First-principles data

| compound | symmetry | method | result |
|---|---|---|---|
| Al4RuLaGe2 | P4/mmm | r2SCAN | unscreened plasma energy of free electrons 3.09 eV; least unscreened plasma energy over polarisations 2.28 eV; lowest plasmon 15.48 eV; sunlight absorbed by an opaque piece 43 %; daylight through a 10 nm film 21 %; width of hyperbolic range 0.00 eV |
| Ga2PdHf | Cmcm | r2SCAN | unscreened plasma energy of free electrons 4.18 eV; least unscreened plasma energy over polarisations 3.45 eV; lowest plasmon 14.73 eV; sunlight absorbed by an opaque piece 46 %; daylight through a 10 nm film 23 %; width of hyperbolic range 0.00 eV |
| Zn4Pt2Ni3 | C2/m | r2SCAN | unscreened plasma energy of free electrons 5.11 eV; least unscreened plasma energy over polarisations 4.69 eV; lowest plasmon 15.03 eV; plasmonic quality −ε1/ε2 at 633 nm 0.53; sunlight absorbed by an opaque piece 34 %; daylight through a 10 nm film 28 % |
| RuPt4 | R-3m | r2SCAN | unscreened plasma energy of free electrons 7.05 eV; least unscreened plasma energy over polarisations 5.58 eV; plasmonic quality −ε1/ε2 at 633 nm 1.1; sunlight absorbed by an opaque piece 18 %; daylight through a 10 nm film 14 %; width of hyperbolic range 0.00 eV |